Pt (100) [Fm-3m] deposited on ZnSe (100) [F-43m], lattice match 2
functional: r²SCAN+rVV10 with HSE06 band edges
remark: this method failed a lab check: a barrier's change between two metals on one substrate
n-type barrier height: 1.31 eV
p-type barrier height: 1.03 eV
observed: Pt on ZnSe: Schottky barrier for electrons 1.4 eV

Pt3Sn (111) in contact with β-gallia-type Ga2O3 (100)
functional: r²SCAN+rVV10 with HSE06 band edges
n-type barrier height: 1.12 eV

CoGa3 on ZnO(000-1)
functional: r²SCAN with HSE06 band edges
remark: this method failed its lab check
n-type barrier height: -0.09 eV
p-type barrier height: 2.59 eV

NiS (11-20) [R3m] deposited on WSe2 (0001) [P6_3/mmc], lattice match 2
functional: r²SCAN+rVV10 with HSE06 band edges
remark: this method failed a lab check: a barrier's change between two metals on one substrate
n-type barrier height: 1.30 eV
p-type barrier height: 0.118 eV

SrRuO3 (010) [Pnma] deposited on Sr3P4 (110) [Fdd2]
functional: r²SCAN+rVV10 with HSE06 band edges
remark: this method failed a lab check: a barrier's change between two metals on one substrate
n-type barrier height: 0.96 eV
p-type barrier height: 0.54 eV

Fm-3m Ni(100) on I4/mmm Sr2TiO4(001)
functional: r²SCAN+rVV10 with HSE06 band edges
remark: this method failed a lab check: a barrier's change between two metals on one substrate
n-type barrier height: 0.470 eV
p-type barrier height: 3.06 eV

interface between Os and O-terminated diamond (100)
functional: r²SCAN with HSE06 band edges
remark: this method failed its lab check
n-type barrier height: 3.24 eV
p-type barrier height: 2.06 eV

P21/m Ta2Se3(10-1) on P42/nmc HfO2(001), fit 2
functional: r²SCAN+rVV10 with HSE06 band edges
remark: this method failed a lab check: a barrier's change between two metals on one substrate
n-type barrier height: 1.90 eV
p-type barrier height: 4.41 eV

YAs on ZnO(0001)
functional: r²SCAN with HSE06 band edges
remark: this method failed its lab check
n-type barrier height: -0.63 eV
p-type barrier height: 3.13 eV

P in place of Si at the interface of NiSi(010) on Si(001), 1.69×10¹⁴ per cm²
functional: DFT (r2SCAN)
remark: an idealized interface; this method failed its lab check
Φ_Bn: 0.44 eV
p-type Schottky barrier height: 0.34 eV

VH2 (111) [Fm-3m] deposited on MoTe2 (0001) [P6_3/mmc]
functional: r²SCAN+rVV10 with HSE06 band edges
remark: this method failed a lab check: a barrier's change between two metals on one substrate
n-type barrier height: 0.232 eV
p-type barrier height: 0.977 eV

PtSn (10-11) [P6_3/mmc] deposited on LaNbO4 (22-1) [C2/c]
functional: r²SCAN+rVV10 with HSE06 band edges
remark: this method failed a lab check: a barrier's change between two metals on one substrate
n-type barrier height: 1.69 eV
p-type barrier height: 3.57 eV

CuGa2 on AlAs(001)
functional: r²SCAN with HSE06 band edges
remark: this method failed its lab check
n-type barrier height: 0.90 eV
p-type barrier height: 1.10 eV

Pd on SiGe(110)
functional: r²SCAN with HSE06 band edges
n-type barrier height: 0.756 eV
p-type barrier height: 0.278 eV

interface between Y3Ge5 and 6H-SiC (0001)
functional: r²SCAN with HSE06 band edges
remark: this method failed its lab check
n-type barrier height: 0.83 eV
p-type barrier height: 2.08 eV

interface between Pd2Ge and Ga2AsSb (001)
functional: r²SCAN with HSE06 band edges
remark: this method failed a lab check: a barrier's change between two contacts on one III–V crystal; this method failed a lab check: a barrier's change between two nitrides or other such compounds on Si or Ge
n-type barrier height: 0.24 eV
p-type barrier height: 0.17 eV